DFT results

r2SCAN gives TlYSi2O6 in C2/c a dNN(Si–O) of 1.60 Å, a dNN(Y–O) of 2.21 Å and a dNN(Tl–O) of 2.79 Å.

r2SCAN predicts that ScIrSn2 in Cmcm has a dNN(Ir–Sn) of 2.71 Å and a dNN(Sc–Ir) of 2.92 Å.

r2SCAN gives TbFe2Al10 in Cmcm a dNN(Fe–Al) of 2.50 Å, a nearest-neighbour Al–Al distance of 2.55 Å and a dNN(Tb–Al) of 3.09 Å.

r2SCAN gives ZnIn6Ga3 in P2_1/c a dNN(Zn–Ga) of 2.66 Å, a dNN(In–Ga) of 2.80 Å and a dNN(Zn–In) of 2.81 Å.

r2SCAN predicts that Ta4AuC2P in P-6m2 has a dNN(Ta–C) of 2.17 Å, a dNN(Ta–P) of 2.54 Å and a dNN(Ta–Au) of 2.88 Å.

r2SCAN predicts that La7Y2 in P-62m has a dNN(La–Y) of 3.57 Å and a nearest-neighbour La–La distance of 3.62 Å.

r2SCAN+rVV10 predicts that CrC3N3H6S6 in R-3 has a dNN(N–H) of 1.01 Å, a dNN(C–N) of 1.32 Å, a dNN(C–S) of 1.71 Å and a dNN(Cr–S) of 2.40 Å.

r2SCAN gives TbIr2B2 in Fddd a dNN(Ir–B) of 2.07 Å and a dNN(Tb–B) of 2.97 Å.

r2SCAN predicts that EuAl2CmO6 in Imm2 has a dNN(Al–O) of 1.89 Å, a Cm–O nearest-neighbor distance of 2.34 Å and a dNN(Eu–O) of 2.34 Å.

r2SCAN+U predicts that ordered Sr0.25Ca0.75VO3 in Pm has a dNN(V–O) of 1.83 Å, a dNN(Ca–O) of 2.34 Å and a dNN(Sr–O) of 2.48 Å.

r2SCAN predicts that zirconium germanate in I4_1/amd has a dNN(Ge–O) of 1.74 Å and a dNN(Zr–O) of 2.13 Å.

r2SCAN+rVV10 gives Sr3Pd2Bi4 in C2/m a dNN(Pd–Bi) of 2.67 Å, a dNN(Sr–Pd) of 3.12 Å and a dNN(Sr–Bi) of 3.44 Å.

r2SCAN predicts that Sr2ZrF8 in I-42m has a dNN(Zr–F) of 2.02 Å and a dNN(Sr–F) of 2.34 Å.

r2SCAN gives SrCuScS3 in Cmcm a dNN(Cu–S) of 2.29 Å, a dNN(Sc–S) of 2.61 Å and a dNN(Sr–S) of 2.96 Å.

r2SCAN gives Fe3Pd4Pt in Pmma a dNN(Fe–Pd) of 2.67 Å, a dNN(Fe–Pt) of 2.67 Å, a nearest-neighbour Pd–Pd distance of 2.67 Å and a nearest-neighbour Fe–Fe distance of 2.69 Å.

r2SCAN+U gives Ca3Y9Al18CrSiO48 in P1 a dNN(Si–O) of 1.63 Å, a dNN(Al–O) of 1.74 Å, a dNN(Cr–O) of 1.80 Å, a dNN(Y–O) of 2.27 Å and a dNN(Ca–O) of 2.31 Å.

r2SCAN+rVV10 gives C7H5N3S2 in P2_1/c a dNN(H–N) of 1.07 Å, a dNN(C–H) of 1.08 Å, a dNN(C–N) of 1.30 Å, a nearest-neighbour C–C distance of 1.38 Å and a dNN(C–S) of 1.66 Å.

r2SCAN+rVV10 gives Rb4TeI7 in C2/m a dNN(Te–I) of 2.96 Å, a nearest-neighbour I–I distance of 3.08 Å and a dNN(Rb–I) of 3.51 Å.

r2SCAN+rVV10 gives EuPaAs2 in R-3m a dNN(Pa–As) of 2.90 Å and a dNN(Eu–As) of 3.04 Å.

r2SCAN gives Ta4GeB in P4/mcc a dNN(Ta–B) of 2.43 Å and a nearest-neighbour Ge–Ge distance of 2.52 Å.

r2SCAN predicts that SmYbS3 in Cmcm has a dNN(Yb–S) of 2.62 Å and a dNN(Sm–S) of 2.76 Å.

r2SCAN predicts that Mg7Pd2In2 in Immm has a dNN(Mg–Pd) of 2.71 Å, a nearest-neighbour Mg–Mg distance of 2.83 Å and a dNN(Pd–In) of 2.87 Å.

r2SCAN predicts that lithium hexahydroxoplatinate(IV) in P2_1/c has a dNN(O–H) of 0.97 Å, a dNN(Li–O) of 1.91 Å and a dNN(Pt–O) of 2.01 Å.

r2SCAN predicts that ordered Ba0.5Sr0.5NpO3 in Cmmm has a dNN(Np–O) of 2.22 Å, a dNN(Sr–O) of 2.72 Å and a dNN(Ba–O) of 2.75 Å.

r2SCAN predicts that Cr2MnRh6 in C2/m has a dNN(Cr–Rh) of 2.63 Å, a dNN(Mn–Rh) of 2.64 Å and a nearest-neighbour Rh–Rh distance of 2.64 Å.

r2SCAN predicts that NbW3Be8 in P3m1 has a nearest-neighbour Be–Be distance of 2.19 Å, a dNN(W–Be) of 2.60 Å and a dNN(Nb–Be) of 2.63 Å.

r2SCAN predicts that Cu3CoCr8Se16 in P-4m2 has a dNN(Co–Se) of 2.38 Å, a dNN(Cu–Se) of 2.38 Å and a dNN(Cr–Se) of 2.51 Å.

r2SCAN+U predicts that K14Fe4O13 in P2_1/c has a dNN(Fe–O) of 1.87 Å and a dNN(K–O) of 2.55 Å.

r2SCAN gives ScAuAl2 in Cmcm a dNN(Au–Al) of 2.58 Å and a dNN(Sc–Au) of 2.83 Å.

r2SCAN gives LaIrP in I4_1md a dNN(Ir–P) of 2.39 Å and a dNN(La–Ir) of 3.11 Å.

r2SCAN+U gives Sr2FeHfO6 in C2/m a dNN(Fe–O) of 1.88 Å, a dNN(Hf–O) of 2.00 Å and a dNN(Sr–O) of 2.51 Å.

r2SCAN predicts that MgHf3In4 in Pmna has a dNN(Hf–In) of 3.02 Å and a dNN(Mg–In) of 3.07 Å.